Compound	Symmetry	System	Functional	Energy liberated on incorporation of H2O [eV per molecule]	H2O mass uptake (step 1) [%]
Na2Mg6(CO3)7	P-3c1, no. 165	species: H2O	HSE06	0.60	0.00